* Ga3ScO6 [#8]: GFN1-xTB (tight binding) unit-cell volume (Z = 2) 206.7 Å³
* NbTi2CN2 [#164]: MACE-MPA-0 (machine-learned potential) unit-cell volume 60.87 Å³, number of formula units Z 1, volume per atom 10.14 Å³
* Zn3CdSe4 [#121]: hybrid DFT (HSE06) unit-cell volume 391.8 Å³, number of atoms in the cell 16
* Au5RhMg2 [#55]: DFT (r2SCAN) unit-cell volume 264.6 Å³, number of formula units Z 2
* ZrY2GeTe6 [#3]: r²SCAN+rVV10 unit-cell volume (Z = 8) 2614 Å³
* TaTi [#129]: DFT (r2SCAN) unit-cell volume 70.57 Å³, number of atoms in the cell 4, volume per atom 17.64 Å³
* In5Sb3Se3 [#25]: PBE0 unit-cell volume (Z = 1) 377.4 Å³
* RhPdO2 [R-3m]: DFT (r2SCAN) unit-cell volume (hexagonal axes, Z = 3) 144.9 Å³